Calculated properties

compound, symmetry, case, method, remark, substitutional energy [eV]
CoPd2Al3, "P4/mmm, no. 123", "Ru_{Co}, on 1 of 4 sublattice sites", r2SCAN+rVV10, -, -0.6
CaTi2O4, "Cmcm, no. 63", "Hf_{Ca}, on 1 of 6 sublattice sites", DFT-r2SCAN, doubtful: two programs disagree under PBEsol, 2.0
HfRhNi2, "P4/mmm, no. 123", "Ir_{Rh}, on 1 of 8 sublattice sites", DFT-PBEsol, -, 0.0
Fe4TiSi3, P4/mmm, "Sb substituting for Si (site 3 of 3), 1 in 12", DFT-HSE06, -, 4.4
La6Ge3I5, "P-1, no. 2", "Te_{I} (site 2 of 3), on 1 of 10 sublattice sites", rev-vdW-DF2, doubtful: it includes the strain energy of another functional's geometry, 1.1
Mg3CdSe4, "P-43m, no. 215", "Zn_{Cd}, on 1 of 8 sublattice sites", TM, doubtful: it includes the strain energy of another functional's geometry, -0.1
Mg3Pb4S3Se4, "Cm, no. 8", "Cl_{Se} (site 4 of 4), on 1 of 12 sublattice sites", DFT-PBEsol, -, -0.4
BaAgAlH6, "F-43m, no. 216", "Ga_{Al}, on 1 of 4 sublattice sites", PET-OMat-S (machine-learned potential), -, 0.8
AgCuGa2Se2Te2, "C2, no. 5", "I_{Te}, on 1 of 10 sublattice sites", DFT-r2SCAN, doubtful, 0.8
Ta2Si, "I4/mcm, no. 140", "vanadium replacing silicon, on 1 of 8 sublattice sites", BEEF-vdW, -, 2.1
Ta5Mo4, "P-3m1, no. 164", "Hf_{Ta} (site 3 of 3), on 1 of 20 sublattice sites", r2SCAN+SOC, doubtful: it includes the strain energy of another functional's geometry, 0.6
φ-Mn3Al10, -, "Si_{Al} (13-fold site), on 1 of 20 sublattice sites", DFT (LDA), doubtful: it includes the strain energy of another functional's geometry, 0.4
ZrTiPd, "P4/nmm, no. 129", "W_{Zr}, on 1 of 8 sublattice sites", PET-MAD-S 1.6 (machine-learned potential), -, 1.4
γ-GaSe, "R3m, no. 160", "Hf_{Ga} (site 2 of 2), on 1 of 14 sublattice sites", HSE06+D3(BJ), doubtful: it includes the strain energy of another functional's geometry, 1.2
tau-MnAl, "P4/mmm, no. 123", "Sb_{Mn}, on 1 of 16 sublattice sites", PET-OMat-S (machine-learned potential), -, 2.4
BaCu2O4, I41/a, "Cl substituting for O, 1 in 16", DFT-HSE06, doubtful: it includes the strain energy of another functional's geometry, 0.6
Al6P2As3Sb, "Pm, no. 6", "S_{P} (site 2 of 2), on 1 of 8 sublattice sites", optB86b-vdW, doubtful: it includes the strain energy of another functional's geometry, 0.2
Hf2Nb2CN3, "P4/mmm, no. 123", "Mo_{Hf} (next to 6 N), on 1 of 8 sublattice sites", DFT-PBEsol, doubtful, 3.0
Y3Ag2Al7, "C2/m, no. 12", "Ni_{Al} (6-fold site), on 1 of 21 sublattice sites", DFT (LDA), doubtful: it includes the strain energy of another functional's geometry, 0.1
Ti2In5, "P4/mbm, no. 127", "Ag_{In} (site 1 of 2), on 1 of 20 sublattice sites", DFT-r2SCAN, -, 0.6
L12 AuCu3, Pm-3m, "Ca substituting for Au, 1 in 8", DFT-HSE06, -, 1.0
Ba5Al5P, "P-6m2, no. 187", "Y_{Ba} (9-fold site), on 1 of 15 sublattice sites", DFT-r2SCAN, -, 0.5
BiBO3, P21/c, "Se substituting for O (site 1 of 3), 1 in 24", PBEsol+D3(BJ), doubtful: it includes the strain energy of another functional's geometry, 4.6
pyrite-type PdN2, -, "Ru_{Pd}, on 1 of 16 sublattice sites", vdW-DF3-opt1, doubtful: it includes the strain energy of another functional's geometry, 0.0
Ga2AlAsSb2, P2, "P substituting for Sb (site 3 of 3), 1 in 8", DFT-r2SCAN, -, -0.5
Sn6GeSi9, "Cm, no. 8", "Pb_{Si} (site 8 of 9), on 1 of 27 sublattice sites", vdW-DF3-opt2, doubtful: it includes the strain energy of another functional's geometry, 0.4
SrCoGa5, "P4/mmm, no. 123", "La_{Sr}, on 1 of 4 sublattice sites", DFT-PBEsol, -, -1.2
Ba2PtCu, "R3m, no. 160", "K_{Ba} (site 1 of 2), on 1 of 14 sublattice sites", MACE-MPA-0 (machine-learned potential), -, 0.8
cubic PdSe2, -, "Nb_{Pd}, on 1 of 8 sublattice sites", WC, doubtful: it includes the strain energy of another functional's geometry, -0.7
L21 MnCo2Al, -, "Bi_{Mn}, on 1 of 8 sublattice sites", BEEF-vdW, doubtful: it includes the strain energy of another functional's geometry, 2.7
PtPd2Ni5Ge8, Pm, "Ru substituting for Pd (next to 6 Ge, 2 Ni and 2 Pt), 1 in 4", r2SCAN+SOC, doubtful: it includes the strain energy of another functional's geometry, 0.2
Cd2SeTe, "P3m1, no. 156", "Mg_{Cd} (next to 1 Se and 3 Te), on 1 of 16 sublattice sites", DFT-r2SCAN, -, -1.1